Computed values

Task: estimate the DFT (r2SCAN) result for HfLu₂S₅ (space group Cmcm, #63).
Answer: ρ 5.57 g/cm^3, decomposition energy ΔEd (compound minus competing phases) 76 meV atom⁻¹ and cohesion energy 5.77 eV per atom

Task: estimate the r²SCAN+rVV10 result for ordered HgSe₁.₅S₀.₅ (space group P2₁, #4).
Answer: ρ 7.13 g/cm^3 and cohesion energy 2.19 eV per atom

Task: estimate the DFT (r2SCAN) result for Fe₅Ti (space group Cmmm, #65).
Answer: ρ 7.44 g/cm^3, decomposition energy ΔEd (compound minus competing phases) 31 meV atom⁻¹, cohesion energy 4.75 eV per atom and D(EF) 0.65 per eV per atom

Task: estimate the r²SCAN+U+rVV10 result for CuNpI6 (space group C2/m).
Answer: ρ 5.73 g/cm^3

Task: estimate the r²SCAN+rVV10 result for ReHg₃Mg₈Te₁₂ (space group P1, #1).
Answer: ρ 5.18 g/cm^3, decomposition energy ΔEd (compound minus competing phases) 168 meV atom⁻¹ and cohesion energy 2.85 eV per atom

Q: What does DFT (r2SCAN) give for amorphous Co₀.₆₂B₀.₂₉C₀.₀₉ (remark: a learned potential made the glass)?
A: The mass density is 7.79 g/cm^3.

Q: What does DFT (PBEsol) give for Pu2Zn3Ga (space group R-3m)?
A: The ρ is 11.70 g/cm^3, the mean nearest-neighbour distance is 2.790 angstrom, the lattice constant a is 5.258 angstrom, the lattice parameter c is 13.40 angstrom, the mean nearest-neighbour (NN) distance of zinc for a coordination number of 6 is 2.653 angstrom and the mean nearest-neighbour (NN) distance of gallium for a coordination number of 6 is 2.701 angstrom.

Task: estimate the r²SCAN+rVV10 result for ScRbTe₂ (space group I4/mcm, #140).
Answer: ρ 4.34 g/cm^3, decomposition energy ΔEd (compound minus competing phases) 135 meV atom⁻¹ and cohesion energy 3.83 eV per atom

Q: What does DFT (PBEsol) give for Sc₄AsTe₃ (space group Cmmm, #65)?
A: The ρ is 5.67 g/cm^3, the decomposition energy ΔEd (compound minus competing phases) is 48 meV atom⁻¹ and the D(EF) is 0.53 per eV per atom.

Task: estimate the hybrid DFT (HSE06) result for W₂Ca₃O₉ (space group R-3m, #166).
Answer: ρ 6.247 g/cm^3, mean nearest-neighbour distance 1.999 angstrom, lattice constant a 5.428 angstrom, lattice parameter c 19.75 angstrom and mean distance between the calcium site and the 12 closest atoms 2.718 angstrom

Q: What does DFT (PBEsol) give for CuMoBa₂N (space group P4/mmm, #123)?
A: The ρ is 5.967 g/cm^3, the mean nearest-neighbour distance is 2.599 angstrom, the lattice constant a is 5.646 angstrom, the lattice parameter c is 3.913 angstrom and the mean distance between the molybdenum site and the 2 closest atoms is 1.956 angstrom.

Q: What does DFT (r2SCAN) give for PtTiB (space group P-3m1, #164)?
A: The ρ is 11.57 g/cm^3, the decomposition energy ΔEd (compound minus competing phases) is 183 meV atom⁻¹, the cohesion energy is 6.39 eV per atom and the D(EF) is 0.37 per eV per atom.

Q: What does r²SCAN+rVV10 give for amorphous Ta₀.₅₉Nb₀.₄₁O₂.₅ (remark: a learned potential made the glass)?
A: The mass density is 6.00 g/cm^3.

Task: estimate the DFT (r2SCAN) result for Ba9As2Se6 (space group Pnnm).
Answer: ρ 4.77 g/cm^3 and cohesion energy 4.37 eV per atom

Q: What does DFT (r2SCAN) give for W₃Ru₂O₁₂ (space group Cmm2, #35)?
A: The ρ is 8.03 g/cm^3, the decomposition energy ΔEd (compound minus competing phases) is 105 meV atom⁻¹, the cohesion energy is 6.00 eV per atom and the D(EF) is 0.09 per eV per atom.

Task: estimate the DFT (r2SCAN) result for amorphous Fe₀.₇₃Nb₀.₁₄Ta₀.₁₃ (remark: a learned potential made the glass; some cells are partly ordered).
Answer: mass density 9.50 g/cm^3